NaSr2Ta3O9 (space group P-3c1)
functional: r2SCAN
polarised reflectance contrast ΔR at 633 nm: 3 points
mean interband contribution to Im ε between 800 and 2500 nm: 0.6
⟨σ_abs⟩/V over the 700–1350 nm band for a small sphere in H₂O: 55.8 μm² per μm³
⟨σ_abs⟩/V over the 400–700 nm band for a small sphere in H₂O: 5.1 μm² per μm³

Ge2BiSbSe5 (space group R3m)
functional: optB86b-vdW
cell volume per atom: 26 Å³ per atom

Cr3C2 (trichromium dicarbide) (space group P4/mbm), +1.5% biaxial strain in the (110) plane
functional: PBEsol
calculated band gap: 0.0 eV
lab value: unstrained Cr3C2 (Pnma): band gap = 0 eV (metallic, no gap)

SrCaMg2Cu4 (space group P4/mmm), +1% uniaxial strain along [100]
functional: PET-OMAD-S (machine-learned potential)
total energy per atom referenced to zero strain: 0.165 meV/atom
axial stress under uniaxial loading (tensile positive): 0.287 GPa

SrRhO6I (space group P312)
functional: HSE06+BSE
first bright exciton energy E_X: 2.408 eV

CsTlTiSe3 (space group C2/m)
functional: r2SCAN+rVV10
5p orbital population per Cs atom (occupied states): 6.0
VBM-referenced center of mass of the occupied Cs 5p partial DOS: -7.50 eV
6s orbital population per Tl atom (occupied states): 1.9
VBM-referenced center of mass of the occupied Tl 6s partial DOS: -3.66 eV
6p orbital population per Tl atom (occupied states): 1.0
3d orbital population per Ti atom (occupied states): 2.7

Pt3PdNi4 (space group Pmm2)
functional: PBEsol+DMFT
maximum long-time d-shell magnetic moment in the paramagnetic phase: 0.401 μB
maximum equal-time d-shell moment: 1.060 μB
quasiparticle mass enhancement 1/Z: 1.893

CsAuTe (space group Pmma)
functional: r2SCAN+rVV10
shear modulus G: 7 GPa
elastic modulus (E): 19 GPa

lammerite (Cu3(AsO4)2) (space group P21/c)
functional: r2SCAN
average electron effective mass: 12.00 m0

Mo2TiSe3Te3 (space group Cm)
functional: PET-MAD-S 1.6 (machine-learned potential)
remark: doubtful: it includes the strain energy of another functional's geometry
formation energy: -0.6 eV/atom

monolayer molybdenum diselenide/Td-WTe2 interface
functional: r2SCAN+rVV10 with HSE06 band edges
remark: this method failed a lab check: a barrier's change between two contacts, against spectra
electron barrier height: 0.855 eV
hole barrier height: 0.950 eV

Cd2BeO3 (space group Cmc2_1), Li_Cd
functional: r2SCAN with HSE06 band edges
(0/-) defect level above the top of the valence band: 0.71 eV
(0/-) defect level below the bottom of the conduction band: 1.44 eV

MnSe (space group P63/mmc), spins up-up-down-down
functional: PBEsol+SOC
magnetic moment per atom: 0.0 Bohr magnetons per atom

ZrRhGe (space group Pnma)
functional: r2SCAN
reflectance at a wavelength of 450 nm: 48 %
reflectance at a wavelength of 550 nm: 48 %
reflectance at a wavelength of 633 nm: 53 %
reflectance at a wavelength of 650 nm: 53 %

CuIn (space group P6/mmm)
functional: r2SCAN+rVV10
magnetic moment per atom: 0.0 Bohr magnetons per atom

Ba3Al2N4 (001) (space group Pnna), 3 Ba termination above 2 N
functional: r2SCAN
remark: The ionisation energy lies outside the usual range, so it may be wrong
empty surface state depth below E_C: 1.50 eV
tensile surface stress τ averaged over in-plane directions: 1.5 N/m